First-principles data

According to DFT (LDA), trigonal V₄Pd₂C₃ (P3̄m1) has a unit-cell volume (Z = 1) of 93.51 Å³.